Calculated properties

a learned potential, in random cells that it relaxed and DFT didn't predicts that Ti₃Nb₂Ge₃ (P6₃/mcm, #193) (pair: Nb Ti) has a chemical ordering energy from an ML potential on its own optimized structures, without DFT reoptimization of -9 meV/atom.